Simulation summary

| Compound | Space group | Theory | Remark | Total spin moment per formula unit [μB] |
|---|---|---|---|---|
| Mn₂Pd₄InPb | R3̄m, #166 | HSE06 | another spin order may be lower | 9.22 |
| Y₅Pb₃ | P6₃/mcm, #193 | r²SCAN+D4 | - | 0.35 |
| Sc2W3N6 | Cm | r²SCAN | - | 0.00 |
| Li4Ni3W2O11 | P1 | r²SCAN+U | the magnetic order is undecided | 2.0 |
| Mn₃Fe₆Ir₃Ga₄ | Cm, #8 | r²SCAN | - | 18.11 |
| γ-tungsten oxide (W₁₈O₄₉) | - | r²SCAN+U | - | 0.00 |
| Ni₂Mo₃O₈ | P6₃mc, #186 | HSE06 | - | 0.00 |
| huntite (CaMg₃(CO₃)₄) | - | r²SCAN | - | 0.00 |
| MgSnI4 | P-3m1 | r²SCAN | - | 0.00 |
| HgCd2SeS2 | Cmc21 | r²SCAN+rVV10 | - | 0.00 |
| Rb₂SiSb₂ | Ibam, #72 | r²SCAN+rVV10 | - | 0.00 |
| Ni₃Cu | R3̄m, #166 | r²SCAN | the magnetic order is undecided | 0.00 |
| NaLaOsH₆ | F4̄3m, #216 | r²SCAN | - | 0.00 |
| PtS | R-3c | HSE06 | - | 0.00 |
| BaNi₄O₈ | R3̄m, #166 | HSE06 | - | 0.00 |
| Pr₄TmPb₃Ge | Cmc2₁, #36 | r²SCAN | 4f moments left out | 0.00 |